With rVV10, we obtain for PSe2 (R-3m) a unit cell volume (hexagonal axes, Z = 6) of 401.1 Å³ and a volume per atom of 22.28 Å³.
With Stillinger-Weber (force field), we obtain for Cd4STe3 (R3m) a unit cell volume (hexagonal axes, 24 atoms) of 756.4 Å³.
With DFT (r2SCAN), we obtain for YbPo (Fm-3m) a unit cell volume (Z = 4) of 269.9 Å³.
Calculations on LiNi8 (I4/mmm) with DFT (r2SCAN) yield a unit cell volume of 189.9 Å³, a number of formula units Z of 2 and a volume per atom of 10.55 Å³.
Calculations on germanium carbide (R-3m) with optB86b-vdW yield a unit cell volume (hexagonal axes, 12 atoms) of 152.9 Å³.
With PET-OMAD-S (machine-learned potential), we obtain for ZrNi2Si2 (I4/mmm) a unit cell volume of 134.2 Å³, a number of formula units Z of 2 and a volume per atom of 13.42 Å³.
With DFT (r2SCAN), we obtain for copper thiogallate (I4/mcm) a unit cell volume of 283.8 Å³, a number of formula units Z of 4 and a volume per atom of 17.74 Å³.
With hybrid DFT (HSE06), we obtain for MnP-type ZrTe (Pnma) a unit cell volume (8 atoms) of 193.8 Å³.
With DFT (r2SCAN), we obtain for CuW2O6 (R32) a unit cell volume (hexagonal axes, Z = 3) of 311.9 Å³.
Calculations on Zn3Cu2MgO6 (P31m) with DFT (r2SCAN) yield a unit cell volume of 140.4 Å³, a number of atoms in the cell of 12 and a volume per atom of 11.70 Å³.
With OFR2, we obtain for WNi3 (Pm-3m) a unit cell volume (Z = 1) of 46.75 Å³.
With PBE+D4, we obtain for calcium difluoride (Fm-3m) a unit cell volume (Z = 4) of 168.0 Å³.
Calculations on Al3AgY4 (Pmmm) with TPSS yield a unit cell volume (Z = 1) of 186.4 Å³.
With hybrid DFT (HSE06), we obtain for MgHo2GeO6 (Pca21) a unit cell volume of 491.2 Å³, a number of atoms in the cell of 40 and a volume per atom of 12.28 Å³.
Calculations on RuLa3Si (Pm-3m) with DFT (PBEsol) yield a unit cell volume (5 atoms) of 149.3 Å³.
With DFT (r2SCAN), we obtain for TaGa2Ge2 (Pn-3m) a unit cell volume (Z = 2) of 208.0 Å³.
With DFT (LDA), we obtain for MnGa (Pm-3m) a unit cell volume (Z = 1) of 23.73 Å³.
Calculations on VMgCuCaSe4 (P1) with DFT (r2SCAN) yield a unit cell volume of 1191 Å³ and a number of formula units Z of 7.
With r2SCAN+D4, we obtain for Bi2Ge2AsTe5 (R-3m) a unit cell volume (hexagonal axes, 60 atoms) of 1790 Å³.
With PET-OMat-S (machine-learned potential), we obtain for ZnMg3Si2 (Pn-3m) a unit cell volume of 245.0 Å³ and a number of formula units Z of 2.
Calculations on TaCrIr6 (P4/mmm) with DFT (PBEsol) yield a unit cell volume of 113.0 Å³, a number of formula units Z of 1 and a volume per atom of 14.12 Å³.
Calculations on D022 Ni3V with hybrid DFT (HSE06) yield a unit cell volume (Z = 2) of 86.08 Å³.
With HSE06+D3, we obtain for Bi2WO10Te2 (C2/c) a unit cell volume (Z = 4) of 841.8 Å³.
With AM05, we obtain for 9R-zinc monosulfide a unit cell volume (hexagonal axes, 18 atoms) of 349.0 Å³ and a volume per atom of 19.39 Å³.